Q: What does PBEsol give for CoNi2ZnN [P4/mmm]?
A: The λep (minority spin) is 0.81 and the λtr (minority spin) is 0.60.

Q: What does PBEsol give for Co2FeSi [P4/mmm]?
A: The λep (minority spin) is 0.40 and the λtr (minority spin) is 0.40.

Task: estimate the r2SCAN result for tetragonal VGaAl₂ [I4/mmm].
Answer: EPC constant λ 0.04, relative contribution of the three lowest phonon branches to λ 19 %, critical temperature for superconductivity 0.00 K, anisotropic Tc 0.00 K, renormalized Sommerfeld coefficient γ0(1 + λep) 1.1 mJ/(K² mol of formula units) and sum of the spin-up and spin-down DOS at the Fermi energy 0.11 per eV per atom

Task: estimate the r2SCAN result for fluorite PaO₂.
Answer: EPC constant λ 0.37, relative contribution of the three lowest phonon branches to λ 27 %, critical temperature for superconductivity 0.31 K, anisotropic Tc 0.32 K, McMillan superconducting critical temperature 0.36 K and Tc (Allen-Dynes) 0.37 K

Task: estimate the r2SCAN result for tetragonal MgAl₂ [I4₁/amd].
Answer: EPC constant λ 0.46, relative contribution of the three lowest phonon branches to λ 13 %, critical temperature for superconductivity 1.0 K, anisotropic Tc 1.1 K, McMillan superconducting critical temperature 1.2 K and Tc (Allen-Dynes) 1.2 K

Q: What does PBEsol give for L10 FeNi [P4/mmm]?
A: The λep (minority spin) is 0.31 and the λtr (minority spin) is 0.34.

Q: What does r2SCAN give for cubic ScZr₃O [Pm-3m]?
A: The EPC constant λ is 0.80, the relative contribution of the three lowest phonon branches to λ is 26 %, the critical temperature for superconductivity is 7.0 K, the anisotropic Tc is 8.1 K, the McMillan superconducting critical temperature is 7.4 K and the Tc (Allen-Dynes) is 7.7 K.

Task: estimate the r2SCAN result for tetragonal La₁₀Sn₄O₃ [I4/mmm].
Answer: EPC constant λ 0.69, relative contribution of the three lowest phonon branches to λ 11 %, critical temperature for superconductivity 2.9 K, anisotropic Tc 3.0 K, McMillan superconducting critical temperature 3.2 K and Tc (Allen-Dynes) 3.3 K